Simulation summary

Lu$_{3}$Ru/a-SiO$_{2}$; r²SCAN (remark: a learned potential made the glass); metal gate effective work function: 3.298 eV; Φ$_{m}$,vac (separated metal slab): 2.856 eV; work of adhesion W$_{ad}$ for rigid separation: 2.654 J/m^2
crystalline Ti$_{3}$Cd/a-HfO$_{2}$, with 4.5 O/nm² at the interface; r²SCAN (remark: a learned potential made the glass; this method failed its lab check); metal gate effective work function: 3.633 eV